Simulation summary

Co4Nb2O9 in P-3c1 / r²SCAN+U / bulk over shear modulus 3.20 / longitudinal sound speed 6.57 km/s / transverse sound speed 3.08 km/s / mean sound speed 3.47 km/s / Debye temperature 466 K / minimum lattice thermal conductivity 1.4 W/(m K)
LaPt₉Y₂ in R-3m, No. 166 / r²SCAN (remark: metallic, and in good metals electrons carry most of the heat) / bulk over shear modulus 2.94 / longitudinal sound speed 4.18 km/s / transverse sound speed 2.02 km/s / mean sound speed 2.27 km/s / Debye temperature 255 K / minimum lattice thermal conductivity 0.65 W/(m K)